silicon(111)–strontium monosilicide interface, with Ti segregated at the interface
functional: r²SCAN with HSE06 band edges
remark: this method failed its lab check
n-SBH: 0.35 eV
p-SBH: 0.77 eV

Ca2SiB2O7 (#113), Ca vacancy, Δμ at the growth limit of lowest defect ΔHf
functional: r²SCAN with HSE06 band edges
ΔEf(q = +2) with the Fermi energy at the VBM: 2.21 eV
ΔEf(q = -1) with the Fermi energy at the VBM: 5.21 eV
ΔEf(q = -2) with the Fermi energy at the VBM: 8.09 eV

TiNiPt2AlGa (#38)
functional: optPBE-vdW
electronic density of states near the Fermi level (within about 0.4 eV): 0.706 states/eV per atom

Sb2S3, two-dimensional crystal
functional: LDA
ionization potential (IP): 5.6 eV

CaLaGa2 (#225)
functional: r²SCAN
ωp: 4.96 eV
Fermi-surface rms average of vF: 6.33 ×10⁵ m/s
product of electrical resistivity ρ and carrier mean free path λ: 13.5 ×10⁻¹⁶ Ω m²

MoNbCN (P4/mmm)
functional: PET-OMat-S (machine-learned potential)
compression modulus: 297 GPa

Pt3S2 (#47)
functional: r²SCAN+rVV10
cell volume per atom: 18 Å³/atom

BeCd2Te3 (P3m1), +2.4% biaxial strain in the (0001) plane
functional: GW (G0W0 from r²SCAN)
calculated direct gap Eg,dir: 2.111 eV

vaterite-type YBO3 (#15), temperature: 300
functional: HSE06
c-axis lattice thermal conductivity at room temperature from the Boltzmann transport equation with HSE06: 7.43 W m⁻¹ K⁻¹

TiNbMnRu (P4mm)
functional: r²SCAN
remark: metallic, and in good metals electrons carry most of the heat
Pugh ratio (K/G): 2.12
speed of longitudinal sound waves: 6.57 km s⁻¹
transverse speed of sound: 3.54 km s⁻¹
average sound velocity: 3.95 km s⁻¹
Debye temperature TD: 484 K
minimum phonon thermal conductivity: 1.3 W m⁻¹ K⁻¹

Y2Au2Bi (#127), (101) facet, t_film = 10.3 Å
functional: r²SCAN+rVV10
electronic density of states near the Fermi level (within about 0.2 eV): 0.554 states/eV per atom

CoSn (#14), in the IrSn lattice
functional: PBEsol+DMFT
largest lasting magnetic moment of any d shell in the paramagnetic regime: 0.235 μ_B
max. instantaneous d moment: 1.430 μ_B
quasiparticle mass enhancement: 1.601

Cs2MoI5Br (I4mm)
functional: r²SCAN+U+rVV10
E_f: -1.1 eV/atom

Hf4PdPtNi2Si4 (#6)
functional: r²SCAN
cell volume per atom: 17 Å³/atom

Mn3CoB4 (#6)
functional: r²SCAN
shear modulus of elasticity: 176 GPa
modulus of elasticity in tension: 430 GPa

Sc2Si4O11 (P-1), on the lattice of Al2Si4O11
functional: GW (G0W0 from r²SCAN)
calculated Eg: 7.4 eV

Ti6MoAl (R-3m)
functional: r²SCAN
cell volume per atom: 17 Å³/atom

ZnAl4As4Se (#160)
functional: r²SCAN
E_f: -0.7 eV/atom

K2Li2HfSe4 (#12)
functional: r²SCAN
elastic stiffness C46: 2.7 GPa

amorphous AlN, Mo atom occupying an Al site, site-averaged
functional: HSE06
remark: this method failed its lab check in oxides; a learned potential made the glass
acceptor level (0/-) above Ev: 2.79 eV
acceptor level (0/-) below Ec: 0.73 eV

RbBr2Cl (R3m)
functional: r²SCAN+rVV10
ab-plane hole mass: 3.2 m_e
hole mass parallel to the c-axis: 1.4 m_e

Cu4In4Se7S (#44)
functional: sX-LDA
calculated direct gap Eg,dir: 0.795 eV

BaZrO3 (R-3c), N on O's site
functional: r²SCAN with HSE06 band edges
remark: further charges may be stable
triple donor level (3+/2+) above Ev: 1.32 eV
triple donor level (3+/2+) below Ec: 3.38 eV

MgFeRhO4 (P4122)
functional: r²SCAN+U
root-mean-square displacement of oxygen along the c axis at 298 K: 0.070 Å
square root of the mean-square displacement (MSD) of O along an axis normal to c at 298 K: 0.070 Å

Y3RhPt2Al2Sn (#38)
functional: r²SCAN
density of states at the Fermi level with spin-orbit coupling: 0.66 per eV per atom

HfTi3O8 (#2)
functional: DD-RSH-CAM with spin-orbit coupling
calculated minimum direct energy gap less the fundamental gap with the dielectric-dependent range-separated hybrid DD-RSH-CAM: 0.08 eV

RbMg4Sb3 (#123), -1% uniaxial strain parallel to [001]
functional: AM05
reciprocal of the direction-averaged inverse hole effective mass: 0.532 m_e
strain energy: 0.282 meV/atom
uniaxial stress (tension positive): -0.282 GPa

TaNbW2 (P4/mmm), (110) surface, 9.1 Å film
functional: vdW-DF3-opt1
calculated Eg: 0.0 eV

MgLuNO (#51)
functional: r²SCAN+D4
softest optical mode frequency at q = 0 (negative if unstable): 75.91 cm⁻¹
orientationally averaged electronic relative permittivity εr,∞: 4.566
polarization-averaged long-wavelength refractive index: 2.137

CaYAgSe2S (#63)
functional: r²SCAN
elastic stiffness C44: 4.6 GPa
elastic stiffness C55: 25.6 GPa
elastic stiffness C66: 31.3 GPa

fluorite EuF2
functional: revPBE
TO phonon wavenumber at the Brillouin zone centre: 142 cm⁻¹
measured: zone-centre TO phonon = 194 cm⁻¹ (fluorite, infrared-active F1u mode)

ZrIn2Al (P4/mmm)
functional: r²SCAN
average Bader volume of Zr: 17.3 Å³
average Bader volume of In: 23.1 Å³
average Bader volume of Al: 18.8 Å³